Calculated properties

Crystal, Space group, Method, Result
Ca2AsH, "P4/nmm, No. 129", r2SCAN+rVV10, conventional cell volume 157.2 Å³; number of atoms in the cell 8; volume per atom 19.65 Å³
Fr2Rb2Ag4Te3Se, Cm, DFT-r2SCAN, conventional cell volume 852.8 Å³; number of formula units Z 2; volume per atom 35.53 Å³
ZnHg2MgTe4, "I-42m, No. 121", DFT-HSE06, conventional cell volume 532.2 Å³; number of formula units Z 2; volume per atom 33.26 Å³
LuAuIn, F-43m, DFT-r2SCAN, conventional cell volume (Z = 4) 293.3 Å³
FeNb, "Pm-3m, No. 221", DFT-PBEsol, conventional cell volume 27.84 Å³; number of formula units Z 1
GaAl4N5, "Immm, No. 71", DFT-PBEsol, conventional cell volume 170.2 Å³; number of formula units Z 2
GaIn2NAs2, "Imm2, No. 44", PET-OMAD-S (machine-learned potential), conventional cell volume 256.5 Å³; number of atoms in the cell 12; volume per atom 21.37 Å³
MgMoN2, P63/mmc, HSEsol, conventional cell volume 74.80 Å³; number of formula units Z 2